First-principles data

| Formula | Theory | Result |
|---|---|---|
| Al0.1875Ga0.8125N/In0.25Al0.75N on GaN(0001) | HSE06 + spin-orbit coupling | calculated first layer's gap 3.57 eV; calculated second layer's gap 3.57 eV |
| SiGe (Ge content 56.25%)/SiSn (Sn content 12.5%) heterostructure, (001) orientation, at the in-plane lattice constant of Ge | HSE06 + spin-orbit coupling | calculated first layer's gap 0.699 eV |
| La0.5Y0.5Ga0.5Lu0.5O3/LaAl0.5Sc0.5O3 on Ca0.5Pb0.5Sn0.5Ti0.5O3(001) | a dielectric-dependent hybrid + spin-orbit coupling | calculated first layer's gap 6.645 eV; calculated second layer's gap 6.331 eV |
| GaN/In$_{0.1875}$Al$_{0.625}$Ga$_{0.1875}$N heterostructure, (0001) orientation, at the in-plane lattice constant of GaN | HSE06 + spin-orbit coupling | calculated first layer's gap 3.223 eV; calculated second layer's gap 3.664 eV |